DFT results

K2Lu(CO3)(PO4) [P21/m] was studied in DFT (r2SCAN), where its effective mass of electrons along the crystallographic a axis equals 0.55 m_e, its electron effective mass along [010] equals 0.61 m_e and its c-axis electron effective mass equals 0.63 m_e. The (110) surface of YCu4Al [Cmmm] was studied in DFT (r2SCAN), where its surface formation energy equals 1.6 J/m2. Ta2Mo2O11 [R-3m] was studied in r2SCAN+rVV10, where its m*_DOS (electrons) equals 1.4 m_e, its effective density of states at the conduction band edge at 300 K equals 4.2e+19 cm^-3, its energy distance from the lowest conduction band to the next equals 0.00 eV, its mh equals 3.4 m_e, its hole DOS mass mdh equals 8.4 m_e and its effective density of states at the valence band edge at 300 K equals 6.1e+20 cm^-3. Sc2Co3Sn [P63/mmc] was studied in r2SCAN with spin–orbit coupling, where its anisotropy constant K equals -0.72 MJ/m³, its magnetocrystalline anisotropy (MCA) equals -0.14 meV per magnetic atom and its spin part of the magnetisation equals 0.44 T. TiFe3Al2 [P4/mmm] was studied in DFT (r2SCAN), where its log-log slope of magnetic moment versus volume equals 2.20 and its incompressibility K equals 160 GPa. Na2Sr(O2)2 [C2/m] was studied in derived from HSE06, and from the study of self-trapping (r2SCAN, with the carrier's self-interaction removed), with any spin-orbit correction, where its calculated Eg (incl. any SOC shift) − STH level depth equals 1.73 eV. Within DFT (r2SCAN), YCuP2 [Fmm2] is found to have an optical dielectric constant (real part, 633 nm) of 10 and an imaginary relative permittivity (2nk) at 633 nm of 11. Co on As's site in Cu6Hg3As4S12 [R3] (site 9b at 0.17 0.12 0.99, in the growth that favours it most) was studied in r2SCAN with HSE06 band edges, where its formation energy in the 0 charge state with the Fermi level at the valence band maximum equals 1.47 eV, its formation energy in the -1 charge state with the Fermi level at the valence band maximum equals 2.01 eV, its formation energy in the -2 charge state with the Fermi level at the valence band maximum equals 3.30 eV, its formation energy in the -3 charge state with the Fermi level at the valence band maximum equals 4.81 eV and its formation energy in the -4 charge state with the Fermi level at the valence band maximum equals 6.32 eV. Within r2SCAN with spin–orbit coupling, Ba2Pd(PO4)2 [C2/m] (remark: The holes are so heavy that they may hop rather than move in bands, which the calculation assumes) is found to have a thermopower of the undoped material at 900 K assuming DOS-proportional scattering of -717 μV K⁻¹. the tau-boride Ta2Co21B6 (100) surface was studied in DFT (r2SCAN), where its surface formation energy equals 3.0 J/m2. the C30H28Co2N6O10 (001) surface [P-1] (N termination above 2 H) was studied in r2SCAN+rVV10, where its local moment on the cobalt atoms nearest the surface equals 2.48 Bohr magnetons. Within DFT (r2SCAN), Li5Au6Sn [Immm] is found to have a bare intraband plasma frequency ħω_p of 5.55 eV, a minimum Drude plasma frequency over polarization directions of 4.84 eV, a position of the lowest plasmon resonance of 8.36 eV, a −ε1/ε2 at 633 nm of 1.0, a solar absorptance of an opaque sample of 25 % and a luminous transmittance of a 10 nm thick film of 22 %. Within DFT (r2SCAN), KCr3S5 [C2/m] is found to have a bulk modulus K of 58 GPa. Cs2LaNp3O12 [R-3m] was studied in hybrid DFT (HSE06), where its calculated bandgap equals 2.4 eV. CrMnGaC [P-3m1] was studied in DFT (r2SCAN), where its Vzz(Cr) equals -0.38 ×10²¹ V/m², its EFG asymmetry parameter η at the Cr site equals 0.06, its unsigned quadrupole coupling constant (QCC) of Cr equals 1.37 MHz, its frequency of the uppermost Cr NQR line equals 0.685 MHz, its Vzz(Mn) equals -1.60 ×10²¹ V/m² and its EFG asymmetry parameter η at the Mn site equals 0.37. GdLu3S6 [P21/m] (at 600 K) was studied in DFT (r2SCAN), where its force from third-order IFCs as % of that from second-order IFCs at classical thermal displacements equals 23, its percent 4-phonon contribution to τ⁻¹ of heat-carrying phonons equals 10 and its 100 × κC/(κP + κC) equals 15.